Calculated properties

| Crystal | Symmetry | Case | Method | Remark | Result |
|---|---|---|---|---|---|
| I-42d MgGeAs2(001) on Fm-3m LaP(100) | - | - | r²SCAN+rVV10 with HSE06 band edges | - | valence band offset ΔE_v (positive if lower in LaP) 0.02 eV; conduction band offset ΔE_c (positive if lower in LaP) 1.46 eV |
| Ga1 Mg1 O4 V1 | No. 91 | - | HSE06 | - | electronic dielectric constant 3.83; index of refraction (n) 1.96; n_max − n_min 0.044; optical reflectivity at photon energies below E_g 0.105; α_el 8.35 Å³ per formula unit |
| Cr2 O8 P2 Zn1 | No. 15 | - | r²SCAN+U | - | average QTAIM charge of Zn 1.43 e; average QTAIM charge of Cr 1.53 e; average QTAIM charge of P 3.87 e; average QTAIM charge of O -1.53 e |
| Al5 N6 Sc1 | No. 157 | - | B3LYP | - | calculated E_g (direct) 5.704 eV |
| Mg1 O1 Sc1 Zr2 | No. 123 | - | r2SCAN | - | free-carrier plasma frequency 3.48 eV; rms Fermi velocity ⟨v_F²⟩^(1/2) 3.90 ×10⁵ m/s; interconnect figure of merit ρλ 17.3 ×10⁻¹⁶ Ω m²; smallest intraband plasma frequency 3.18 eV; ω_p,max 4.01 eV; figure of merit ρλ along the optimal transport axis 13.2 ×10⁻¹⁶ Ω m² |
| Au1 Bi1 Sr1 | No. 187 | - | rMS-RPBEl | - | near-Fermi-level density of states (DOS, window half-width ≈ 0.2 eV) 0.271 states/eV per atom; ⟨v_F⟩ 3.940 10⁵ m/s |
| Im-3m Fe(110) on Pnma CaZrO3(001), fit 2 | - | - | r²SCAN+rVV10 | this method failed a lab check: work of separation | interfacial work of separation 1.69 J m-2 |
| Rb2HgF5 | C2/c | - | HSE06 | - | calculated E_gap 1.51 eV |
| Ag1 Cu3 | No. 12 | - | r2SCAN | - | real dielectric function ε_1(633 nm) -11; imaginary part of the dielectric function at 633 nm 6.1 |
| Cd1 La2 O6 Pt1 | No. 148 | -1.2% uniaxial strain along [1-100] | r2SCAN | - | average volume per atom 13.7 Å³ per atom |
| AgHfTeO6 | C2/c | - | r2SCAN | - | stiffness matrix element C11 232 GPa; stiffness matrix element C12 116 GPa; stiffness matrix element C13 51.3 GPa; stiffness matrix element C22 178 GPa; stiffness matrix element C23 21.9 GPa; stiffness matrix element C33 93.5 GPa |
| Cs2InAlCl6 | Fm-3m | - | HSE06 | - | calculated E_gap 3.51 eV |
| La2ZnAl7 | P-4m2 | - | r2SCAN | - | unscreened free-carrier plasma energy ħω_p 4.36 eV; energy of the lowest-lying plasmon 13.36 eV; plasmonic FOM (−Re ε/Im ε) at 633 nm 0.04; solar energy absorption of an opaque layer 37 %; visible light transmission (VLT) through a 10 nm film 16 %; bandwidth of hyperbolic dispersion 0.00 eV |
| As1 Cs3 S4 | No. 217 | - | r²SCAN+rVV10 | - | nearest-neighbour As–S distance 2.19 Å; nearest-neighbour Cs–S distance 3.38 Å |
| Cd4MgBeS2Se4 | Cm | - | PET-OMat-S (machine-learned potential) | - | bulk modulus B_0 50 GPa |
| As5P3 | P1 | P1 order with 42% unlike pairs | RPA@r²SCAN | - | formation energy per atom 0.02 eV atom⁻¹ |